Calculated properties

compound, space group, functional, remark, result
Ba₂Cu₄Sn₃Bi, "P-4m2, No. 115", PET-MAD-S 1.6 (machine-learned potential), -, volume of the conventional unit cell (10 atoms) 241.6 Å³
MgHg₃S₄, "I-42m, No. 121", DFT (PBEsol), -, volume of the unit cell (16 atoms) 393.6 Å³
In₄NSbPAs, "Cm, No. 8", HISS+SOC, -, cell volume V 395.0 Å³; number of atoms in the cell 16; volume per atom 24.69 Å³
D019 Ti₃Sn, "P6₃/mmc, No. 194", r2SCAN meta-GGA, -, cell volume V 142.6 Å³; number of formula units Z 2
ZnGe₂P₂, "F222, No. 22", r2SCAN+rVV10, -, unit cell volume 2435 Å³; number of formula units Z 24
SrPa₂Ir₃, "Cmcm, No. 63", r2SCAN meta-GGA, -, cell volume V (Z = 4) 552.0 Å³; volume per atom 23.00 Å³
ZrMoO₅, "Pmn2₁, No. 31", PET-OMAD-S (machine-learned potential), -, unit cell volume (Z = 2) 200.2 Å³
ScTaN₂O, "Ima2, No. 46", MACE-MPA-0 (machine-learned potential), doubtful, conventional cell volume 237.7 Å³; number of atoms in the cell 20; volume per atom 11.88 Å³
TlBiTe₂, "R-3m, No. 166", SCAN, -, "volume of the conventional unit cell (hexagonal axes, Z = 3) 418.9 Å³"
LiIn2BiI6, R3, HISS, -, cell volume V (hexagonal axes) 1383 Å³; number of atoms in the cell 30
La₅AgS₈, "F-43m, No. 216", HSE06 hybrid DFT, -, unit cell volume (Z = 4) 1702 Å³
ScZr2PdCu2Al3, Amm2, DFT (PBEsol), -, unit-cell volume 298.8 Å³; number of atoms in the cell 18
Hf₄Ta₄Ga₃Si, "P2, No. 3", HSE06 hybrid DFT, -, cell volume (12 atoms) 214.4 Å³
La₂O₂(SO₄), "C2/c, No. 15", HSE06 hybrid DFT, -, unit cell volume 495.4 Å³; number of formula units Z 4; volume per atom 13.76 Å³
Ga₂O₃, "P3₁21, No. 152", PET-OMAD-S (machine-learned potential), -, unit-cell volume 199.9 Å³; number of formula units Z 3
Sb₃Te₂S, "P-3m1, No. 164", r2SCAN+rVV10, -, volume of the unit cell 363.4 Å³; number of atoms in the cell 12; volume per atom 30.28 Å³